DFT results

Ag1 Bi2 O4 Rb1 (space group C2/m) by DFT-HSE06 -> theoretical lowest direct bandgap 3.03 eV
Rb2As3 (space group Fmmm), holes by r2SCAN + SOC (remark: The undoped crystal's own electrons and holes change the coefficient by 10 μV/K or more up to 10¹⁸ per cm³ at 600 K and up to 10¹⁹ at 900 K, and the second set's often at heavier doping and lower temperature too. Those values hang on the gap, and on giving electrons and holes the same relaxation time. r2SCAN usually makes a gap too narrow. HSE06 gives these bands a gap of 0.93 eV) -> maximum power factor per unit relaxation time (PF/τ) at 300 K 3.5 ×10¹⁰ W/(m K² s), maximum power factor per unit relaxation time (PF/τ) at 600 K 9.0 ×10¹⁰ W/(m K² s), maximum power factor per unit relaxation time (PF/τ) at 900 K 14 ×10¹⁰ W/(m K² s)
Cs2 H1 K1 O8 S2 (space group C2/m) by GW (G0W0 from HSE06) -> theoretical band gap 8.80 eV
amorphous silicon strontium aluminum oxynitride (Sr/(Si+Sr+Al) = 0.24, Al/(Si+Sr+Al) = 0.06, N/(N+O) = 0.68) by r2SCAN+rVV10 (remark: a learned potential made the glass) -> clamped-ion relative permittivity 3.49, static permittivity ε$_s$ 9.37
Au5 La4 Pt3 (space group Pm) by DFT-r2SCAN -> shear modulus μ 26.5 GPa, Young's modulus 73.0 GPa, Poisson ratio 0.37, volumetric mass density 12.8 g/cm^3, bulk modulus 96.2 GPa, universal elastic anisotropy index 0.58
Ga1 Ge2 Sb1 (space group I-42d) by DFT-PBEsol -> elastic constant C$_{33}$ 89.64 GPa, elastic constant C$_{44}$ 42.46 GPa, isotropic Poisson ratio (VRH) 0.246, estimated Vickers hardness (empirical correlation) 5.156 GPa, longitudinal sound velocity v$_l$ (polycrystalline) 4.331 km/s, transverse wave speed c$_T$ in a polycrystalline solid 2.514 km/s
C$_{12}$H$_{26}$Br$_2$CaN$_6$O$_8$ (space group P-1) by r2SCAN+rVV10 -> electric field gradient V$_{zz}$ at Ca 2.21 ×10²¹ V/m², Ca quadrupolar asymmetry parameter η$_Q$ 0.98, magnitude of the Ca quadrupole coupling constant 2.18 MHz, highest Ca NQR frequency 0.419 MHz, electric field gradient V$_{zz}$ at Br -5.02 ×10²¹ V/m², Br quadrupolar asymmetry parameter η$_Q$ 0.58
CaAgP (space group P21/m) by DFT-r2SCAN -> n(Ag 4d) per atom summed over filled states 9.9, centre of gravity of the occupied Ag 4d states with respect to the top of the valence band -5.27 eV, n(P 3p) per atom summed over filled states 4.7, centre of gravity of the occupied P 3p states with respect to the top of the valence band -2.93 eV
Mg5CoO6 (space group C2/m), at 600 K by r2SCAN+U -> 50% thermal conductivity accumulation frequency at 100 nm grain size 162 cm^-1, 90% thermal conductivity accumulation frequency at 100 nm grain size 424 cm^-1
alpha-mercury diiodide, electron transport by r2SCAN + SOC -> 900 K Seebeck coefficient when doped to 1e+18 carriers per cubic centimeter -452 μV K⁻¹, 900 K Seebeck coefficient when doped to 1e+19 carriers per cubic centimeter -260 μV K⁻¹, 900 K Seebeck coefficient when doped to 1e+20 carriers per cubic centimeter -116 μV K⁻¹
V2O5 (space group C2/m) by r2SCAN and r2SCAN+rVV10 -> static relative permittivity 17.5; vs experiment: V2O5 (Pmmn): static permittivity = 14
Cs3 Ho3 Np1 S8 (space group R-3m) by r2SCAN+rVV10 -> volume per atom 30.0 Å^3/atom
Ca3RhSi3 (space group Cmcm) by DFT-r2SCAN -> optical dielectric constant (real part, 633 nm) 4.5, imaginary part of the dielectric constant at a wavelength of 633 nm 18
Zr6CN (space group P-31c) by DFT-r2SCAN -> shear modulus μ 58.7 GPa, Young's modulus 153 GPa, Poisson ratio 0.31, volumetric mass density 6.36 g/cm^3, bulk modulus 132 GPa, universal elastic anisotropy index 0.35
Cr1 Ge2 Sc1 (space group Pbam) by DFT-r2SCAN -> volume per atom 16.7 Å^3/atom
B2 In1 Ir3 (space group Pmma) by DFT-r2SCAN -> volumetric mass density 15.4 g/cm^3
In3 La2 Sc1 (space group P4/mmm) by DFT-r2SCAN (remark: metallic, and in good metals electrons carry most of the heat) -> Pugh's ratio B/G 2.13, longitudinal wave speed c$_L$ 3.72 km/s, transverse sound velocity 2.00 km/s, average sound velocity 2.23 km/s, Debye temperature 219 K, minimum lattice thermal conductivity 0.47 W/mK
C$_4$H$_5$GdN$_2$O$_7$S (space group P2$_1$/c) by r2SCAN+rVV10 -> electric field gradient V$_{zz}$ at Gd 7.74 ×10²¹ V/m², Gd quadrupolar asymmetry parameter η$_Q$ 0.71, magnitude of the Gd quadrupole coupling constant 238 MHz, highest Gd NQR frequency 128 MHz, electric field gradient V$_{zz}$ at S 2.06 ×10²¹ V/m², S quadrupolar asymmetry parameter η$_Q$ 0.92
In2 Se6 Zn3 (space group R3), point defect V$_\text{Se}$, 3a (0, 0, 0.3) by DFT-HSE06 (remark: further charges may be stable) -> (0/2+) CTL above the VBM 1.19 eV, (0/2+) CTL below the CBM 0.70 eV
Ba2CaTeO6 (space group Fm-3m), N on O's site by r2SCAN with HSE06 band edges -> (0/+) CTL above the VBM 1.33 eV, (0/+) CTL below the CBM 3.89 eV, (-/0) CTL above the VBM 2.35 eV, (-/0) CTL below the CBM 2.87 eV
Ge2 S7 Sc2 (space group C2/m) by CAM-B3LYP -> theoretical E$_g$ (direct) 4.686 eV
Cd5OS4 (space group I-4m2), N on S's site, site 4f at 0 0.5 0.66 by r2SCAN with HSE06 band edges -> E$_{ZPL}$ (electron capture, initial charge 0) 0.93 eV, lattice reorganization energy λ (e⁻ capture, initial q = 0) 0.45 eV, mean phonon energy of the q → q − 1 electron-capture transition with q = 0 31 meV, lower limit of the Huang-Rhys parameter for electron capture at q = 0 14.3, classical energy barrier to non-radiative electron capture by the defect in charge state 0 0.13 eV, luminescence peak if a centre of charge 0 captures an electron radiatively 0.48 eV
KCrO2 (space group R-3m) by r2SCAN+U shifted to the HSE06 gap -> static refractive index n(0) 1.97, high-frequency dielectric constant 3.87, optical constant n at 589 nm 2.01, optical birefringence (λ → ∞) 0.123, optical anisotropy Δn (589 nm) 0.139, Abbe number V$_d$ 32
In2Al2SbAs3 (space group P-4m2), +1.5% uniaxial strain along [001] by DFT-r2SCAN -> lowest zone-centre optic mode frequency (negative when imaginary) 39.84 cm^-1
Ca1 Mg1 P1 Sb1 Sr1 (space group Cmc2$_1$) by r2SCAN+rVV10 -> maximum phonon frequency 346 cm^-1, maximum ω$_{LO}$(Γ) 346 cm^-1, DOS-weighted average phonon frequency ω$_{av}$ 168 cm^-1, Θ$_D$ from the first moment of the phonon DOS 323 K, max. phononic bandgap width 0 cm^-1, ZPE 31.3 meV per atom
B1 F1 N2 Sr2 (space group Pnma), point defect B$_\text{N}$, 4c site (0.32, 0.25, 0.73) by DFT-HSE06 -> (+/2+) CTL above the VBM 0.63 eV, (+/2+) CTL below the CBM 3.11 eV, (0/+) CTL above the VBM 0.77 eV, (0/+) CTL below the CBM 2.97 eV, (-/0) CTL above the VBM 2.37 eV, (-/0) CTL below the CBM 1.37 eV
Ge1 Mg2 S3 (space group P2$_1$/c) by HSE06+D3 -> magnetization M 0.00 μ_B/atom
LaZrPt (space group P4/nmm) by DFT-r2SCAN -> average imaginary part of the interband relative permittivity (800–2500 nm) 19
amorphous silicon yttrium oxynitride (Y/(Si+Y) = 0.36, N/(N+O) = 0.4) by DFT-r2SCAN (remark: a learned potential made the glass) -> formation energy per atom -2.433 eV atom⁻¹
Al1 B2 Fe2 (space group P4/mbm) by DFT-r2SCAN -> Drude plasma energy ħΩ_p 2.54 eV, root-mean-square Fermi velocity 4.59 ×10⁵ m/s, λ × ρ$_0$ 36.7 ×10⁻¹⁶ Ω m², plasma frequency along the direction where it is lowest 2.28 eV, plasma frequency along the direction where it is highest 2.99 eV, ρ × λ (best axis) 28.9 ×10⁻¹⁶ Ω m²
Hf1 Zn2 Zr3 (space group P4mm), keeping the HfZr$_3$Cu$_2$ lattice by DFT-r2SCAN -> lowest zone-centre optic mode frequency (negative when imaginary) 80.55 cm^-1
Au1 Ca3 Ge2 In3 (space group P-62m) by DFT-r2SCAN -> Tc with μ* = 0.10 0.00 K, Tc with μ* = 0.16 0.00 K